First-principles data

With r2SCAN meta-GGA, we obtain for a neutral vacant Ag site (site 1 of 2) in Ag2CdGeTe4 [I-4, tetragonal] (32-atom cell) a mean outward shift of the defect site's first shell of neighbours of -0.249 Å and a largest shift of a host atom of 0.277 Å. Calculations on a neutral Cd-on-Zn antisite (site 6 of 7) in CdZn7S6Se2 [P3m1] (48-atom cell) with r2SCAN meta-GGA yield a mean outward shift of the defect site's first shell of neighbours of 0.159 Å and a largest shift of a host atom of 0.173 Å. Calculations on a neutral vacant P site in SrPt3P [Pm, monoclinic] (30-atom cell) with r2SCAN meta-GGA yield a mean outward shift of the defect site's first shell of neighbours of -0.054 Å and a largest shift of a host atom of 0.092 Å. With r²SCAN+D3(BJ), we obtain for a neutral vacant Br site in Cu2TeBr6 [R-3, rhombohedral] (36-atom cell) a mean outward shift of the defect site's first shell of neighbours of 1.396 Å and a largest shift of a host atom of 1.673 Å. Calculations on a neutral N vacancy (next to 4 Ga) in Ga2Al3N5 [I-4m2] (50-atom cell) with HSE06 hybrid DFT yield a mean outward shift of the defect site's first shell of neighbours of -0.070 Å and a largest shift of a host atom of 0.143 Å. With r2SCAN meta-GGA, we obtain for a neutral Si-on-Ge antisite defect (next to 2 Ge and 2 Si) in ordered Ge2.5Si4.5C [Pm, monoclinic] (32-atom cell) a mean outward shift of the defect site's first shell of neighbours of -0.030 Å and a largest shift of a host atom of 0.043 Å. With r2SCAN meta-GGA, we obtain for a neutral vacant Zr site (site 2 of 2) in Hf4Zr3C7 [R-3m, rhombohedral] (42-atom cell) a mean outward shift of the defect site's first shell of neighbours of 0.129 Å and a largest shift of a host atom of 0.130 Å. Calculations on a neutral vacant Y site (site 2 of 2) in Y6SiTe3S2 [C2/m, monoclinic] (36-atom cell) with r2SCAN meta-GGA yield a mean outward shift of the defect site's first shell of neighbours of 0.017 Å and a largest shift of a host atom of 0.117 Å. With r2SCAN meta-GGA, we obtain for a neutral vacant Nb site (site 1 of 3) in SrNb7O9 [P4/mmm, tetragonal] (34-atom cell) a mean outward shift of the defect site's first shell of neighbours of 0.036 Å and a largest shift of a host atom of 0.086 Å. Calculations on a neutral Mn-on-Ni antisite defect (site 2 of 3) in MnFe5Pd3Ni3 [Cm, monoclinic] (36-atom cell) with DFT (PBEsol) yield a mean outward shift of the defect site's first shell of neighbours of 0.018 Å and a largest shift of a host atom of 0.042 Å. Calculations on a neutral W vacancy (next to 6 S) in WSTe [P-6m2] (24-atom cell) with r²SCAN+D3(BJ) yield a mean outward shift of the defect site's first shell of neighbours of 0.082 Å and a largest shift of a host atom of 0.121 Å.